CuC6H8O4·2H2O [No. 2]; r2SCAN+rVV10; effective mass of electrons 7.70 m_0
SrCd2F6 [P-31m]; DFT-r2SCAN; effective mass of electrons 0.56 m_0
hafnium zirconium titanium oxide (HfZrTi2O8) [No. 8], -2.4% biaxial strain in the (001) plane, other dimensions held; DFT-r2SCAN; effective mass of electrons 0.93 m_0
Cs2Cd2Te2Se [No. 12]; r2SCAN+rVV10; effective mass of electrons 0.41 m_0